{"compound": "tetragonal CePt₂Sn₂", "space_group": "P4/nmm, #129", "method": "r2SCAN", "magnitude of the Ce spin magnetic moment with spin-orbit coupling [μB]": 1.02, "net μ_spin (SOC) [μB per formula unit]": 1.05}